Computed values

tetragonal Ga5NSb4 in P4/mmm | r²SCAN | unit cell volume (10 atoms): 225.5 Å³
rhombohedral Al7As3Sb4 in R3m | GGA-PBEsol | unit cell volume (hexagonal axes): 1108 Å³ | number of atoms in the cell: 42
Al8SiO14 in Cm | r²SCAN | unit cell volume (46 atoms): 440.7 Å³ | volume per atom: 9.580 Å³
orthorhombic SnAgAu2 in Pmmn | r²SCAN | unit cell volume: 152.3 Å³ | number of atoms in the cell: 8
Ba2Sc2Sn2O in I4/mmm | MACE-MPA-0 (machine-learned potential) | unit cell volume: 384.4 Å³ | number of atoms in the cell: 14
tetragonal FeLa3Sb in P4mm | HISS | unit cell volume (5 atoms): 145.5 Å³
trigonal GaNaSTe in P-3m1 | vdW-DF3-opt2 | unit cell volume: 209.7 Å³ | number of formula units Z: 2
orthorhombic AuFeZr2 in Pmc2_1 | PET-OMat-S (machine-learned potential) | unit cell volume: 149.0 Å³ | number of atoms in the cell: 8
tetragonal Zr5C4 in I4/m | GGA-PBEsol | unit cell volume (18 atoms): 255.6 Å³ | volume per atom: 14.20 Å³
CoPtAs in P4/nmm | r²SCAN | unit cell volume (6 atoms): 82.63 Å³
cubic TiBr4 in Pa-3 | PET-OMATPES (a learned potential that was trained on r2SCAN), at its own relaxed structure and not DFT's | unit cell volume (40 atoms): 1504 Å³ | volume per atom: 37.60 Å³
trigonal Ga6P2AsSb3 in P3m1 | PET-OMat-S (machine-learned potential) | unit cell volume (12 atoms): 309.6 Å³